PBEsol gives SiB₆ (Pm3̄m) a volume of the conventional unit cell of 69.56 Å³, a number of formula units Z of 1 and a volume per atom of 9.937 Å³.
MACE-MPA-0 (machine-learned potential) predicts that In₅Al₃Sb₈ (Cm) has a cell volume of 1075 Å³ and a number of formula units Z of 2.
HSE06 predicts that TiNiGe₄ (F222) has a cell volume of 374.0 Å³ and a number of atoms in the cell of 24.
r2SCAN predicts that CsLiZn₂Sb₂ (P3̄m1) has a volume of the unit cell of 166.1 Å³ and a number of formula units Z of 1.
r2SCAN predicts that NaOsAsO₆ (P312) has a cell volume of 111.5 Å³ and a number of atoms in the cell of 9.
rVV10 gives alpha-Sm a unit-cell volume (hexagonal axes, 9 atoms) of 306.4 Å³.
r2SCAN predicts that Mg₂Cd₂Te₃Se (C2) has a cell volume of 521.9 Å³ and a number of atoms in the cell of 16.
HSEsol predicts that RhPt₅ (C2/m) has a volume of the conventional unit cell (12 atoms) of 174.4 Å³ and a volume per atom of 14.53 Å³.
HSE06 gives Heusler HfPd₂Sn a unit cell volume (16 atoms) of 282.3 Å³ and a volume per atom of 17.64 Å³.
PBEsol gives ScAu2Ga4 (R-3m) a unit cell volume (hexagonal axes) of 370.2 Å³ and a number of atoms in the cell of 21.
r2SCAN gives half-Heusler ZrPdSn a volume of the unit cell of 256.9 Å³, a number of atoms in the cell of 12 and a volume per atom of 21.41 Å³.
HSE06 predicts that CaMg₃AsSe₂Cl (Immm) has a unit cell volume (16 atoms) of 357.4 Å³.
r2SCAN predicts that Mg₂Cu₃Ge (P6₃/mmc) has a cell volume of 173.8 Å³ and a number of atoms in the cell of 12.
PBEsol predicts that B2 VRu (Pm3̄m) has a cell volume V of 26.31 Å³ and a number of atoms in the cell of 2.
MACE-MPA-0 (machine-learned potential) predicts that Mg3TiCoRh3 (I212121) has a cell volume V (32 atoms) of 470.9 Å³.
PBEsol predicts that InCu₃O₂ (R3̄m) has a unit cell volume (hexagonal axes) of 277.8 Å³ and a number of formula units Z of 3.